Computed values

Compound & Symmetry & System & Method & Remark & Result & experiment \\
\hline
BaO$_6$W$_2$ & No. 12 & - & r2SCAN+U & - & bulk modulus B$_0$ 91 GPa & - \\
AlInMgZr & No. 47 & - & DFT (r2SCAN) & - & plasma energy ħω_p 4.84 eV; root-mean-square Fermi velocity 8.04 ×10⁵ m/s; λ × ρ$_0$ 18.0 ×10⁻¹⁶ Ω m²; minimum unscreened plasma frequency 4.45 eV; plasma frequency along the direction where it is highest 5.03 eV; ρλ product along the best axis 16.0 ×10⁻¹⁶ Ω m² & - \\
Ru$_6$YZr$_5$ & No. 65 & - & DFT (r2SCAN) & - & unscreened Drude plasma frequency ħω_p 4.74 eV; smallest principal Drude plasma energy ħω_p 4.67 eV; position of the lowest plasmon resonance 11.63 eV; solar absorptivity of the opaque material 45 %; luminous transmittance T$_{lum}$ for a 10 nm thin film 24 %; spectral width of the indefinite-permittivity range 0.00 eV & - \\
Co$_2$P$_2$Y & No. 139 & (100)-plane biaxial strain: -1.6% & DFT (r2SCAN) & without LO-TO splitting & highest-frequency Γ mode without LO–TO splitting 414 cm-1 & - \\
Se$_4$Tc$_2$W & No. 1 & - & DFT (r2SCAN) & - & Tc–Se nearest-neighbor distance 2.48 Å; W–Se nearest-neighbor distance 2.53 Å & - \\
MnPd2Ag & P4/mmm & - & DFT (r2SCAN) & - & 11 component of the elastic stiffness tensor in Voigt notation 191 GPa; 12 component of the elastic stiffness tensor in Voigt notation 91.0 GPa; 13 component of the elastic stiffness tensor in Voigt notation 131 GPa; 33 component of the elastic stiffness tensor in Voigt notation 178 GPa; 44 component of the elastic stiffness tensor in Voigt notation 88.2 GPa; 66 component of the elastic stiffness tensor in Voigt notation 55.2 GPa & - \\
Ni$_2$Pd & No. 12 & - & PBEsol+DMFT & - & long-time d-shell moment in the paramagnet (maximum over sites) 0.483 Bohr magnetons; maximum instantaneous local moment of a d shell 1.047 Bohr magnetons; quasiparticle mass renormalisation 2.668 & - \\
tetragonal cupric chromite & No. 141 & - & r2SCAN+U & - & magnetization 0.82 T & saturation moment per atom 0.071 μB (tetragonal spinel (c/a < 1), approximate) \\